formula & symmetry & method & remark & total spin moment per formula unit [μB] \\
\hline
Co2SiP5 & C2/m & r²SCAN & - & 0.00 \\
Ni$_{2}$Co$_{3}$V & C2/m & r²SCAN & doubtful; another spin order may be lower & 3.92 \\
Pd$_{3}$CuO$_{4}$ & Cmmm & r2SCAN+U & - & 0.00 \\
Rh$_{2}$MnTi & P4/mmm & HSE & other calculations of this phase find no net moment & 5.13 \\